Simulation summary

compound, space group, case, theory, remark, result
DyPt2Si2, "I4/mmm, tetragonal", -, r2SCAN meta-GGA, -, perceptual lightness L* 76; colour parameter a* -2; CIE 1976 b* coordinate 7; chroma (C*ab) 7
BaAgNaSe2, Cmme, on the lattice of BaAgCuSe2, HSE06 hybrid DFT, -, calculated bandgap 1.90 eV
Ca3Al3NbSi2O14, P321, "Pr on Ca's site, in the growth that favours it most", r2SCAN with HSE06 band edges, further charges may be stable, ΔEf(q = +1) with the Fermi energy at the VBM -3.84 eV
PdCm4O7, "P-1, triclinic", -, r2SCAN meta-GGA, -, mean atoms-in-molecules (AIM) basin volume for Pd 16.9 Å3; Bader basin volume averaged over Cm sites 17.1 Å3; mean atoms-in-molecules (AIM) basin volume for O 13.0 Å3